Computed values

Q: What does r2SCAN+rVV10 give for PbF$_4$ (#139)?
A: The EFG V$_{zz}$ (Pb) is -42.3 ×10²¹ V/m² and the η of the EFG at Pb is 0.00.

Task: estimate the r2SCAN result for Na$_4$CaSi$_2$Se$_6$ (#5).
Answer: EFG V$_{zz}$ (Ca) 0.77 ×10²¹ V/m², η of the EFG at Ca 0.67, Ca quadrupolar coupling magnitude 0.757 MHz, highest Ca NQR frequency 0.154 MHz, EFG V$_{zz}$ (Si) -3.16 ×10²¹ V/m² and η of the EFG at Si 0.14

Q: What does r2SCAN give for NbRh$_3$Ga$_2$ (#123)?
A: The EFG V$_{zz}$ (Nb) is -0.13 ×10²¹ V/m², the η of the EFG at Nb is 0.00, the Nb quadrupolar coupling magnitude is 0.984 MHz, the highest Nb NQR frequency is 0.164 MHz, the EFG V$_{zz}$ (Ga) is -1.52 ×10²¹ V/m² and the η of the EFG at Ga is 0.00.

Task: estimate the r2SCAN+U result for Sr$_3$CoRu$_2$O$_9$ (#164).
Answer: EFG V$_{zz}$ (Co) 9.55 ×10²¹ V/m², η of the EFG at Co 0.05, Co quadrupolar coupling magnitude 97.0 MHz, highest Co NQR frequency 20.8 MHz, EFG V$_{zz}$ (Ru) -0.79 ×10²¹ V/m² and η of the EFG at Ru 0.17

Task: estimate the r2SCAN+rVV10 result for SrLaAgSe3 (Pnma).
Answer: EFG V$_{zz}$ (Ag) 1.64 ×10²¹ V/m², η of the EFG at Ag 0.72, EFG V$_{zz}$ (Sr) 3.89 ×10²¹ V/m², η of the EFG at Sr 0.65, Sr quadrupolar coupling magnitude 28.7 MHz and highest Sr NQR frequency 4.61 MHz

Task: estimate the r2SCAN result for LaMnSbO (#129).
Answer: EFG V$_{zz}$ (La) 11.5 ×10²¹ V/m², η of the EFG at La 0.00, La quadrupolar coupling magnitude 57.1 MHz, highest La NQR frequency 12.2 MHz, EFG V$_{zz}$ (Mn) 1.09 ×10²¹ V/m² and η of the EFG at Mn 0.00

Q: What does r2SCAN give for YZrZn$_{17}$ (#160)?
A: The EFG V$_{zz}$ (Y) is 0.48 ×10²¹ V/m², the η of the EFG at Y is 0.00, the EFG V$_{zz}$ (Zr) is -0.25 ×10²¹ V/m², the η of the EFG at Zr is 0.00, the Zr quadrupolar coupling magnitude is 1.07 MHz and the highest Zr NQR frequency is 0.320 MHz.

Task: estimate the r2SCAN result for TiMnPt$_{14}$ (#123).
Answer: EFG V$_{zz}$ (Ti) -1.38 ×10²¹ V/m², η of the EFG at Ti 0.00, Ti quadrupolar coupling magnitude 8.21 MHz, highest Ti NQR frequency 1.76 MHz, EFG V$_{zz}$ (Mn) -0.22 ×10²¹ V/m² and η of the EFG at Mn 0.00

Task: estimate the r2SCAN result for Mg$_3$MnN$_4$ (#31).
Answer: EFG V$_{zz}$ (Mn) -1.76 ×10²¹ V/m², η of the EFG at Mn 0.39, Mn quadrupolar coupling magnitude 14.1 MHz and highest Mn NQR frequency 4.10 MHz

Task: estimate the r2SCAN result for Ca$_4$N$_2$ClF (#166).
Answer: EFG V$_{zz}$ (N) 1.33 ×10²¹ V/m², η of the EFG at N 0.00, N quadrupolar coupling magnitude 0.656 MHz, highest N NQR frequency 0.492 MHz, EFG V$_{zz}$ (Cl) 3.27 ×10²¹ V/m² and η of the EFG at Cl 0.00

Task: estimate the r2SCAN+U result for NiV$_2$O$_4$(SeO$_3$)$_2$ (#2).
Answer: EFG V$_{zz}$ (Ni) 2.13 ×10²¹ V/m², η of the EFG at Ni 0.06, Ni quadrupolar coupling magnitude 8.33 MHz, highest Ni NQR frequency 4.17 MHz, EFG V$_{zz}$ (V) 4.82 ×10²¹ V/m² and η of the EFG at V 0.82

Task: estimate the r2SCAN result for LaNiCu$_2$ (#160).
Answer: EFG V$_{zz}$ (La) -9.70 ×10²¹ V/m², η of the EFG at La 0.00, La quadrupolar coupling magnitude 48.3 MHz, highest La NQR frequency 10.4 MHz, EFG V$_{zz}$ (Ni) 5.04 ×10²¹ V/m² and η of the EFG at Ni 0.00

Task: estimate the r2SCAN+rVV10 result for Cs2Na2USe4 (C2/m).
Answer: EFG V$_{zz}$ (Cs) -3.51 ×10²¹ V/m², η of the EFG at Cs 0.64, Cs quadrupolar coupling magnitude 0.291 MHz, highest Cs NQR frequency 0.060 MHz, EFG V$_{zz}$ (Na) 0.39 ×10²¹ V/m² and η of the EFG at Na 0.11

Q: What does r2SCAN+rVV10 give for Rb$_3$AgS$_2$ (#72)?
A: The EFG V$_{zz}$ (Ag) is -21.8 ×10²¹ V/m², the η of the EFG at Ag is 0.12, the EFG V$_{zz}$ (S) is 8.80 ×10²¹ V/m², the η of the EFG at S is 0.06, the S quadrupolar coupling magnitude is 14.8 MHz and the highest S NQR frequency is 7.39 MHz.

Task: estimate the r2SCAN result for CoNi2Zn4 (I4/mmm).
Answer: EFG V$_{zz}$ (Co) -2.14 ×10²¹ V/m², η of the EFG at Co 0.11, Co quadrupolar coupling magnitude 21.7 MHz, highest Co NQR frequency 4.65 MHz, EFG V$_{zz}$ (Ni) -0.75 ×10²¹ V/m² and η of the EFG at Ni 0.41

Task: estimate the r2SCAN result for CaY2Ag2 (P4/mbm).
Answer: EFG V$_{zz}$ (Ca) 3.38 ×10²¹ V/m², η of the EFG at Ca 0.00, Ca quadrupolar coupling magnitude 3.33 MHz, highest Ca NQR frequency 0.714 MHz, EFG V$_{zz}$ (Y) 3.83 ×10²¹ V/m² and η of the EFG at Y 0.27